DFT results

[PBEsol] CsK2P (Fm-3m, no. 225) (remark: doubtful): mean electronic relative permittivity = 7.071, long-wavelength refractive index (mean over directions) = 2.659
[WC] LaPd (Cmcm, no. 63): density of states within about 0.2 eV of the Fermi level = 0.756 states/eV per atom, mean Fermi velocity = 4.943 10⁵ m/s
[r²SCAN+rVV10] ErHTe (P-6m2, no. 187): bulk modulus = 80 GPa
[r²SCAN+U+rVV10] Na2Fe3O6 (C2/m, no. 12): net magnetic moment = 0.36 μB per atom
[PBE] Y2Cu6Be11 (R-3m, no. 166): formation energy = -0.16 eV per atom
[PET-OMat-S (machine-learned potential)] wurtzite ZnS (P63mc, no. 186): lowest optical phonon at the zone centre (negative if imaginary) = 75.12 cm⁻¹, mean lattice thermal conductivity at 300 K = 32.49 W/(m K), lattice thermal conductivity across the c axis at 300 K = 32.47 W/(m K), lattice thermal conductivity along the c axis at 300 K = 32.54 W/(m K), mean lattice thermal conductivity at 300 K with a single isotope of each element = 35.75 W/(m K) [measured: ZnS (cubic, F-43m): thermal conductivity = 27 W/(m K) (single crystal, undoped); ZnS (phase not stated): thermal conductivity = 27 W/(m K) (polycrystal, CVD, multispectral grade); ZnS (wurtzite, P63mc): thermal conductivity = 27 W/(m K) (in the basal plane)]
[r²SCAN+rVV10] SiH2I2 (Fmm2, no. 42): volume = 26.2 Å³ per atom
[r2SCAN] HfZrTi2O8 (I-4, no. 82): density = 6.409 g/cm³, mean distance to the nearest neighbour = 1.898 Å, lattice constant a = 4.951 Å, lattice constant c = 10.43 Å, mean distance from Zr to its 4 nearest neighbours = 2.143 Å, mean distance from Ti to its 4 nearest neighbours = 1.851 Å